First-principles data

We ran PBEsol+DMFT at 600 K with a fixed double counting on Ti$_{2}$MoAu [Fm$\bar{3}$m] (double counting: fixed, bands: pbesol, kelvin: 600) and found that its relative DMFT spectral weight of the magnetic ions at the poorer gap edge (taken as 0 for no gap or a gap set by a wide band) is 0.00 % and its electronic heat capacity coefficient by DMFT is 10.88 mJ/(mol K²).
When Ti5Mn3C [P4/mmm] (double counting: fixed, bands: pbesol, kelvin: 600) is calculated with PBEsol+DMFT at 600 K with a fixed double counting, the relative DMFT spectral weight of the magnetic ions at the poorer gap edge (taken as 0 for no gap or a gap set by a wide band) is 0.00 % and the electronic heat capacity coefficient by DMFT is 32.4 mJ/(mol K²).